First-principles data

DFT-r2SCAN run on HfTiCN in R3m, at 7.5 GPa finished: V/N = 10.7 Å³/atom
r²SCAN+U+rVV10 run on RbInCrBr6 in P312 finished: formation energy per atom = -1.11 eV/atom
DFT-HSE06 run on Na3LaMn3O3(AsO4)3 in P6_3/m finished: calculated band gap = 3.12 eV
DFT-r2SCAN run on filled skutterudite BaOs4Sb12 finished: mass density = 9.43 g/cm^3, formation energy with respect to competing phases = -26 meV/atom, cohesive energy = 4.06 eV/atom, density of states at the Fermi energy = 0.75 per eV per atom
DFT-r2SCAN run on Sc4Ru2RhGa in R-3m finished: formation energy per atom = -0.76 eV/atom
DFT-PBEsol run on RuPd2NiSi4 in Pm finished: V/N = 13.5 Å³/atom
DFT-r2SCAN run on Mg2ZnGa9 in P4/mmm finished: volume-normalised absorption cross-section of a small spherical particle in water over 400–700 nm = 3.0 μm²/μm³, volume-normalised absorption cross-section of a small spherical particle in water over 700–1350 nm = 0.71 μm²/μm³
r²SCAN+rVV10 run on C15H12FN3O in P2_1 finished: electron occupation of the 2p subshell per carbon atom = 2.8, carbon 2p band centre (filled states only, valence band top at zero) = -4.91 eV, electron occupation of the 1s subshell per hydrogen atom = 0.7, hydrogen 1s band centre (filled states only, valence band top at zero) = -5.62 eV, electron occupation of the 2p subshell per oxygen atom = 4.6, oxygen 2p band centre (filled states only, valence band top at zero) = -3.38 eV
r²SCAN+U run on Li4FeNbTe2O12 in P1 finished: CBM effective mass = 1.00 m_0
r²SCAN+U+rVV10 run on TiBrCl in Pmn2_1 finished: electron affinity of an isolated layer = 3.14 eV, monolayer thickness between outermost atomic centers = 3.18 Å, interlayer d-spacing of the bulk = 6.15 Å, shortest interatomic distance between layers = 3.78 Å
DFT-r2SCAN run on MgTi4Ir5 in P4/mmm finished: C11 = 383 GPa, C12 = 114 GPa, C13 = 156 GPa, C33 = 259 GPa, C44 = 91.9 GPa, C66 = 87.4 GPa
DFT-r2SCAN run on LaMgAuSn in F-43m finished: V/N = 25.0 Å³/atom
r²SCAN shifted to the HSE06 gap run on InZrTaO6 in P-31c finished: direct optical absorption onset E_onset at 1 μm⁻¹ = 5.15 eV, calculated onset energy in excess of the band gap Eg = 0.62 eV, direct optical absorption onset E_onset at 10 μm⁻¹ = 5.59 eV, direct optical absorption coefficient α at λ = 589 nm = 0.00 per μm, ideal PCE at 0.5 μm absorber thickness (direct transitions only) = 0.0 %
r²SCAN+U run on CaLaFe2O6 in Pmn2_1 finished: calcium 3d density of states at the Fermi energy per eV per calcium atom = 0.005, lanthanum 5d density of states at the Fermi energy per eV per lanthanum atom = 0.007, lanthanum 4f density of states at the Fermi energy per eV per lanthanum atom = 0.005, iron 3d density of states at the Fermi energy per eV per iron atom = 0.14, oxygen 2p density of states at the Fermi energy per eV per oxygen atom = 0.15
DFT-r2SCAN run on Cs2Rb5Au3O2 in I4/mmm finished: highest nuclear quadrupole resonance frequency of oxygen = 0.004 MHz
DFT-r2SCAN run on Mn2Pd4AlSn in R-3m finished: modulus of rigidity (G) = 45 GPa, Young's modulus (Y) = 123 GPa